B2 LuMg by DFT-r2SCAN => volume of the conventional unit cell (Z = 1) 51.48 Å³
Zr5ZnGe3 (P63/mcm, no. 193) by DFT-r2SCAN => conventional cell volume 339.5 Å³, number of formula units Z 2